First-principles data

HSE run on tetragonal CuInS2(110) grown on cubic GaP(110) (remark: this method missed its lab check) finished: conduction offset (film less substrate) = -1.06 eV
r2SCAN+rVV10 run on monoclinic AgBa3Cu (space group C2/m) finished: resistivity times mean free path along worst axis = 64.1 ×10⁻¹⁶ Ω m², spin polarisation of current = 6 %
r2SCAN+U run on Rb2BiCo3F12 (space group C2/m) finished: field gradient Vzz (Rb) = 0.66 ×10²¹ V/m², field gradient's asymmetry (Rb) = 0.53, quadrupole coupling size (Rb) = 2.12 MHz, highest NQR line (Rb) = 1.11 MHz, field gradient Vzz (Bi) = 30.6 ×10²¹ V/m², field gradient's asymmetry (Bi) = 0.22
r²SCAN run on tetragonal Mn2Mo3Ni3Pt2 (space group P4/mmm), (110) in-plane biaxial strain of +1% (remark: doubtful: the cell isn't fully relaxed) finished: density of states within about 0.2 eV of the Fermi level = 0.708 states/eV per atom, spin polarisation near the Fermi level = 0.78 %, largest spin moment on one atom = 3.932 μB, mean in-plane stress, positive in tension = 2.623 GPa
r2SCAN+rVV10 run on triclinic Cl12La7Pd (space group P-1) finished: volume = 29.6 Å³ per atom
r2SCAN+rVV10 run on tetragonal SnO(001) on cubic NaCl(100), lattice match 2 finished: work of separation = 0.174 J/m², shortest distance across = 3.66 Å, interface dipole = 0.0478 eV
r²SCAN run on monoclinic Ag2MgSSe3Si (space group Cm) (remark: signs depend on the cell's orientation) finished: electrons' part of the Pockels coefficient (r51) = 0.70 pm/V, electrons' part of the Pockels coefficient (r42) = -0.84 pm/V, electrons' part of the Pockels coefficient (r13) = 0.79 pm/V, electrons' part of the Pockels coefficient (r23) = -0.93 pm/V, electrons' part of the Pockels coefficient (r11) = -0.33 pm/V, electrons' part of the Pockels coefficient (r62) = 0.16 pm/V
r²SCAN run on cubic BRu3V (space group Pm-3m) finished: density = 9.521 g/cm³, mean distance to the nearest neighbour = 2.162 Å, lattice constant a = 3.993 Å, mean distance from the V site to its 12 nearest neighbours = 2.823 Å